DFT results

Crystal  Symmetry  Theory  Result
Pd2 Pt3  I4/mmm  r2SCAN  site moments (Pd) 0.33 μB
Ba4 Ir2 O10 Ru1  Cmc2$_{1}$  r2SCAN  site moments (Ru) 1.12 μB
Ca1 Np1 O4  C2/m  r2SCAN  site moments (Np) 0.95 μB
V3CrPt12  P4/mmm  r2SCAN  site moments (Cr) 3.29 μB